DFT (r2SCAN) run on PdBi₂Ag₂O₆ (C2/m) finished: m_e* at 13° from [101] = 0.46 m₀, m_e* at 9° from [101̄] = 0.83 m₀, electron effective mass along b = 1.6 m₀
r2SCAN+rVV10 run on PdKCl₃ (C2/m) finished: nearest-neighbour bond length d(Pd–Cl) = 2.29 Å, nearest-neighbour bond length d(K–Cl) = 3.07 Å
DFT (r2SCAN) run on Rh2CrGa (I4/mmm) finished: small-sphere absorption in water over the 400–700 nm range = 12 μm²/μm³, small-sphere absorption in water over the 700–1350 nm range = 3.2 μm²/μm³
r2SCAN+rVV10 run on CdHgTe₂ (P3m1) finished: N(E_F) with SOC = 0.006 per eV per atom
hybrid DFT (HSE06) run on W₃Ca₂O₈ (Cm) finished: theoretical E_gap = 1.98 eV
r2SCAN + SOC run on low-cristobalite gallium(III) phosphate, p-type conduction (remark: The holes are so heavy that they may hop rather than move in bands, which the calculation assumes) finished: Seebeck coefficient at room temperature and a carrier concentration of 1e+18 cm⁻³ = 772 μV K⁻¹, Seebeck coefficient at room temperature and a carrier concentration of 1e+19 cm⁻³ = 574 μV K⁻¹, Seebeck coefficient at room temperature and a carrier concentration of 1e+20 cm⁻³ = 378 μV K⁻¹, Seebeck coefficient at room temperature and a carrier concentration of 1e+21 cm⁻³ = 193 μV K⁻¹
DFT (r2SCAN) run on Ce5Y3N8 (R-3m) finished: N 2p PDOS per atom integrated over occupied states = 4.0, normalized first moment of the occupied N 2p projected density of states about E_F = -2.96 eV
hybrid DFT (HSE06) run on BaKSbO₄ (I4mm) finished: theoretical direct band gap = 4.35 eV, theoretical band-gap energy (incl. SOC) = 3.83 eV, theoretical SOC-corrected minimum direct gap = 4.33 eV
r2SCAN with HSE06 band edges run on Tb₃ONSe₂ (C2/m), C(O) center, in the growth limit that most favours this defect (remark: further charges may be stable) finished: formation energy (charge +1, Fermi level at VBM) = 2.05 eV, formation energy (charge 0, Fermi level at VBM) = 3.17 eV, formation energy (charge -1, Fermi level at VBM) = 4.64 eV
r2SCAN+rVV10 run on BaMoO₄(001) (I4₁/a) on a NaYS₂(101̄4) (R3̄m) substrate finished: work of separation W_sep = 0.872 J/m², shortest interfacial contact distance = 2.31 Å, interface dipole Δ = -0.481 eV
r2SCAN+rVV10 with HSE06 band edges run on zinc telluride (P6₃mc), Sb(Te) center, on the 2b lattice site, (x, y, z) = (1/3, 2/3, 0.47) finished: zero-phonon line (ZPL) for electron capture at q = 0 = 1.86 eV, reorganization energy for electron capture by the q = 0 defect = 0.13 eV, average phonon energy ⟨ħω⟩ for electron trapping at a defect of charge 0 = 22 meV, Huang–Rhys factor S (lower bound, electron capture, q = 0) = 5.7, classical barrier for nonradiative electron capture in the 0 charge state = 6.02 eV, emission maximum assuming radiative electron capture by a center of charge 0 = 1.74 eV
DFT (r2SCAN) run on NiYSi (Pnma) finished: root-mean-square displacement of Y along one axis at 298 K = 0.073 Å, root-mean-square displacement of Ni along one axis at 298 K = 0.087 Å, root-mean-square displacement of Si along one axis at 298 K = 0.077 Å
r2SCAN+U run on Mn12O7F17 (P1) finished: nearest-neighbour bond length d(Mn–O) = 1.82 Å, nearest-neighbour bond length d(Mn–F) = 1.94 Å
r2SCAN+U run on AuMnO₃ (P2₁/m) finished: effective mass of electrons = 1.60 m₀
DFT (r2SCAN) run on SnCoSi₂ (P2₁/m) finished: density ρ = 5.81 g/cm^3, energy relative to competing phases = 71 meV per atom, cohesive energy (E_coh) = 4.56 eV atom⁻¹, N(E_F) = 0.36 per eV per atom
DFT (r2SCAN) run on PdRhNiHf (Pmmm) finished: modulus of rigidity (G) = 99.5 GPa, E = 257 GPa, transverse contraction ratio = 0.29, density ρ = 12.7 g/cm^3, bulk modulus B = 206 GPa, universal anisotropy index A^U = 0.42
DFT (r2SCAN) run on In5GaAs4Sb2 (Pmm2) finished: lattice parameter a = 4.374 Å, cell parameter along the b axis = 4.382 Å, unit-cell edge length c = 18.56 Å
DFT (r2SCAN) run on A15 AuZr₃, biaxial ε_∥ = -1.5%, (111) plane finished: DOS near E_F (about ±0.2 eV) = 0.960 states/eV per atom, half-trace of the in-plane stress tensor (compression negative) = -2.730 GPa
r2SCAN+rVV10 run on K₃Bi(101̄0) (P6₃/mmc) on a Te(101̄0) (P3₁21) substrate finished: work of separation W_sep = 0.68 J/m², shortest interfacial contact distance = 2.86 Å, interface dipole Δ = -2.10 eV
r2SCAN+U run on ScFeSr₃O₆ (R3̄c), at 600 kelvin finished: κ-weighted median phonon group velocity for transport along the most conductive direction = 3.2 km s⁻¹, median relaxation time of heat-carrying phonons along the highest-κ direction = 0.93 ps
hybrid DFT (HSE06) run on a-La₂Si₂O₇, C(O) center (remark: this method failed its lab check; a learned potential made the glass) finished: standard deviation over sites of the +2/-1 transition level above the valence band edge = 0.28 eV
hybrid DFT (HSE06) run on OsRhMgO₆ (P4₂nm) finished: largest sphere-integrated Os moment magnitude = 0.46 Bohr magnetons
DFT (r2SCAN) run on Sr₄Ge₅Si₂ (P2/m) finished: bulk elastic modulus = 49 GPa
DFT-PBEsol run on NbZrC₂ (P4/nmm) finished: phonon contribution to the resistivity at room temperature along the best-conducting axis = 25.99 μΩ·cm, ratio of the resistivity along the least conductive direction to that along the most conductive = 1.43, electron-phonon resistivity at 77 K in the Ziman approximation = 3.84 μΩ·cm, phonon-limited TCR at room temperature = 0.421 % per K, electron momentum relaxation time at room temperature (Drude model) = 5.4 fs, unscreened plasma energy ħω_p calculated with the PBEsol functional = 5.28 eV
dielectric-dependent PBE0 run on a-Er₂Zr₂O₇/GaN insulator-semiconductor interface (remark: a learned potential made the glass; 4f levels left out) finished: theoretical E_g of the dielectric = 5.840 eV
DFT (r2SCAN) run on Al₂₀V₂Sc (Fd3̄m) finished: Sc 3d PDOS per atom integrated over occupied states = 2.0, normalized first moment of the occupied Sc 3d projected density of states about E_F = -2.48 eV, V 3d PDOS per atom integrated over occupied states = 4.4, normalized first moment of the occupied V 3d projected density of states about E_F = -2.13 eV, Al 3p PDOS per atom integrated over occupied states = 2.1, normalized first moment of the occupied Al 3p projected density of states about E_F = -4.40 eV
r2SCAN+rVV10 with HSE06 band edges run on Mg₂Sn(111) (Fm3̄m) with a GaSb(110) (F4̄3m) overlayer finished: valence band offset E_v(GaSb) − E_v(Mg₂Sn) = -0.0700 eV, conduction band offset E_c(GaSb) − E_c(Mg₂Sn) = 0.503 eV
DFT-PBEsol run on AlCuPtAg (Pmmm) finished: volume per atom = 14.2 Å^3/atom
DFT (r2SCAN) run on TiBa₇N₆ (Pbcn) finished: theoretical E_gap = 1.60 eV
r2SCAN+rVV10 run on BiZnBa₂As (Cmc2₁) finished: modulus of rigidity (G) = 19.0 GPa, E = 48.7 GPa, transverse contraction ratio = 0.28, density ρ = 6.11 g/cm^3, bulk modulus B = 36.4 GPa, universal anisotropy index A^U = 0.67
r2SCAN+rVV10 run on GaAgSiSe₄ (I4̄) finished: centroid of the Ag-projected phonon DOS = 79 cm^-1, centroid of the Ga-projected phonon DOS = 171 cm^-1, centroid of the Si-projected phonon DOS = 363 cm^-1, centroid of the Se-projected phonon DOS = 153 cm^-1
DFT (r2SCAN) run on Mg2Pd2Zn15 (R-3m) finished: ρ × λ (worst axis) = 18.8 ×10⁻¹⁶ Ω m²